First-principles data

r²SCAN gives RhSbTe(201) (#198) a surface energy σ of 1.10 J/m2.
r²SCAN predicts that Co4FeMn3Sb2(10-17) (#166) has a surface energy σ of 1.68 J/m2.
r²SCAN predicts that Hg4Pt(110) (#229) (outermost layer a half layer of Hg, subsurface PtHg2) has a surface energy σ of 0.68 J/m2.
r²SCAN gives Ni3Hf(100) (#139) (no spin) a surface energy σ of 2.56 J/m2.
r²SCAN predicts that L12 In3Y(110) has a surface energy σ of 0.85 J/m2.
r²SCAN predicts that the (111) surface of Mn4Ge (C2/m) has a surface energy σ of 1.15 J/m2.
r²SCAN predicts that Ga2Ag2TeS3(001) (#5) has a surface energy σ of 0.36 J/m2.
r2SCAN+rVV10 predicts that ReOF4(100) (#15) (outermost layer 2 F, subsurface OF) has a surface energy σ of 0.13 J/m2.